| Compound | Space group | Case | Functional | Result |
|---|---|---|---|---|
| Mn₃CrS₆ (manganese chromium sulfide) | R3̄, no. 148 | - | r2SCAN | heat capacity at 50 K and constant volume 47 J/(mol K); heat capacity at 100 K and constant volume 130 J/(mol K); heat capacity at 200 K and constant volume 205 J/(mol K); heat capacity at 298 K and constant volume 228 J/(mol K); heat capacity at 600 K and constant volume 244 J/(mol K); heat capacity at 1000 K and constant volume 247 J/(mol K) |
| SmRh2Ge2 | I4/mmm | (100) surface, 4.1 Å film | PBEsol+DMFT | Sommerfeld parameter γ 9.490 mJ/(mol K²) |